First-principles data

[DFT (r2SCAN)] Rh3PbBi2 (P6/mmm): magnetic moment = 0.00 μB per formula unit
[DFT (r2SCAN)] SrAg3Bi2 (P-3m1): magnetic moment = 0.00 μB per formula unit
[DFT (r2SCAN)] Mn2FeGe3 (Cmmm): magnetic moment = 6.17 μB per formula unit
[DFT (r2SCAN)] Zr4PtC3 (P63/mmc): magnetic moment = 0.00 μB per formula unit
[r²SCAN+rVV10] InTa2Se4 (Pmm2): magnetic moment = 0.00 μB per formula unit
[DFT (r2SCAN)] Ti3Zn2In2 (Cmmm): magnetic moment = 0.00 μB per formula unit
[DFT (r2SCAN)] BaRhH3 (Pm-3m) (remark: the magnetic order is undecided): magnetic moment = 0.13 μB per formula unit
[DFT (r2SCAN)] MnNi4Al (C2/m): magnetic moment = 0.00 μB per formula unit
[rVV10] MnSbTe (P3m1) (remark: other calculations of this phase find no net moment): magnetic moment = 2.71 μB per formula unit
[DFT (r2SCAN)] SrPtO3 (Cmcm): magnetic moment = 0.00 μB per formula unit
[DFT (r2SCAN)] Ni3HgN (Pm-3m): magnetic moment = 0.00 μB per formula unit
[DFT (r2SCAN)] NiCoCr4S8 (F-43m): magnetic moment = 7.0 μB per formula unit
[DFT (PBEsol)] Ca2TiVO6 (P4/mmm) (remark: doubtful; another spin order may be lower): magnetic moment = 0.52 μB per formula unit
[optB88-vdW] Sb2Sr2CdFe2O8 (I4/mmm) (remark: another spin order may be lower): magnetic moment = 5.37 μB per formula unit
[DFT (r2SCAN)] BaZn2Si2O7 (Cmcm): magnetic moment = 0.00 μB per formula unit
[r²SCAN+rVV10] Ni22Ge7S4 (Amm2) (remark: the magnetic order is undecided): magnetic moment = 0.48 μB per formula unit
[r²SCAN+rVV10] CsSc3S5 (C2/m): magnetic moment = 0.00 μB per formula unit
[DFT (PBE)] Ti2PbSnO6 (Pmm2) (remark: other calculations of this phase find no net moment): magnetic moment = 0.73 μB per formula unit
[LDA+SOC] Ba2FePbO6 (Fm-3m) (remark: not the ground state): magnetic moment = 3.36 μB per formula unit
[hybrid DFT (HSE06)] PbFCl-type ZrOS: magnetic moment = 0.00 μB per formula unit
[r²SCAN+rVV10] Ba2MgGe2O7 (P-421m): magnetic moment = 0.00 μB per formula unit
[PBEsol+SOC] TbNi2P2 (I4/mmm) (remark: other calculations of this phase find no net moment): magnetic moment = 5.81 μB per formula unit
[DFT (PBE)] Mo8CoSi2Sb4 (I-42m): magnetic moment = 0.00 μB per formula unit
[DFT (r2SCAN)] LaCrB4 (Pbam): magnetic moment = 0.00 μB per formula unit
[BEEF-vdW] Heusler MnCo2Si: magnetic moment = 5.0 μB per formula unit
[r²SCAN+rVV10] kesterite Cu2ZnSiSe4: magnetic moment = 0.00 μB per formula unit
[hybrid DFT (HSE06)] LaFeF6 (Fm-3m) (remark: other calculations of this phase find no net moment): magnetic moment = 5.00 μB per formula unit
[r²SCAN+rVV10] Na2Al2As2O7 (P-3m1): magnetic moment = 0.00 μB per formula unit
[DFT (r2SCAN)] Cu3(OH)2F4 (P21/c) (remark: the magnetic order is undecided): magnetic moment = 1.00 μB per formula unit
[r²SCAN+rVV10] PtCr2Te6 (P-31m): magnetic moment = 0.00 μB per formula unit
[r²SCAN+rVV10] Cd2SbCl7 (R-3m): magnetic moment = 0.00 μB per formula unit
[DFT (PBEsol)] Co2NiAl (Fm-3m) (remark: another spin order may be lower): magnetic moment = 2.37 μB per formula unit